r2SCAN gives W5Ta (space group C2/m) a field gradient Vzz (Ta) of -4.22 ×10²¹ V/m², a field gradient's asymmetry (Ta) of 0.57, a quadrupole coupling size (Ta) of 323 MHz and a highest NQR line (Ta) of 66.9 MHz.